Calculated properties

We ran HSE12 on Ga3 Pd1 Sc4 (110) (space group P4/mmm) (9.4 Å slab) (remark: doubtful: the k-mesh, or the interpolation on it, may be too coarse) and found that its work function Φ is 3.90 eV. We ran DFT (r2SCAN) on Ga1 Hf1 Rh1 (30-32) (space group P-62m) and found that its work function Φ is 4.19 eV. When Mn1 Ni1 Pt1 V1 (001) (space group Pmmm) (NiPt termination above VMn) is calculated with DFT (r2SCAN), the work function Φ is 4.66 eV. When N3 Y2 Zr2 (001) (space group C2/m) (11.1 Å slab) is calculated with DFT (r2SCAN), the work function Φ is 3.59 eV. When Au2 Ni1 (110) (space group I4/mmm) (10.0 Å slab) is calculated with DFT (r2SCAN), the work function Φ is 5.22 eV. When the (11-20) surface of Pt2CuZn (space group R-3m) (5.5 Å film) is calculated with optB88-vdW, the work function Φ is 4.99 eV. We ran DFT (r2SCAN) on the (001) surface of B11 ZrAg (space group P4/nmm) (ending in Ag over Zr) and found that its work function Φ is 4.21 eV. When the (10-11) surface of SmMn6Sn6 (space group P6/mmm) is calculated with RPBE, the work function Φ is 4.22 eV. When As2 Cu1 In3 Se2 (101) (space group P-4m2) (Cu termination above Se) is calculated with r2SCAN+rVV10, the work function Φ is 4.70 eV. We ran DFT (r2SCAN) on the (112) surface of Sc3Ir4Al (space group Pmmm) and found that its work function Φ is 4.31 eV.